{"compound": "trigonal Fe6Co2Al", "space_group": "P-3m1, #164", "system": "double counting: fixed, bands: r2scan, kelvin: 600", "method": "r²SCAN+DMFT at 600 K with a fixed double counting", "minimum of the magnetic-ion character at the VBM and at the CBM (DMFT, 0 if gapless or if the gap is set by a wide band) [%]": 0.00, "average long-lived magnetic moment of the Fe atoms from DMFT [μB]": 1.86}
{"compound": "monoclinic SrCa2Fe6As6", "space_group": "C2/m, #12", "method": "r²SCAN+DMFT at 600 K with a fixed double counting", "minimum of the magnetic-ion character at the VBM and at the CBM (DMFT, 0 if gapless or if the gap is set by a wide band) [%]": 0.00}
{"compound": "CrRu4Ga2Al", "space_group": "I4/mmm", "system": "double counting: fixed, kelvin: 600", "method": "PBEsol+DMFT at 600 K with a fixed double counting", "minimum of the magnetic-ion character at the VBM and at the CBM (DMFT, 0 if gapless or if the gap is set by a wide band) [%]": 0.00}
{"compound": "PtTi3N2", "space_group": "P63/mmc", "method": "r²SCAN+DMFT at 600 K", "minimum of the magnetic-ion character at the VBM and at the CBM (DMFT, 0 if gapless or if the gap is set by a wide band) [%]": 0.00}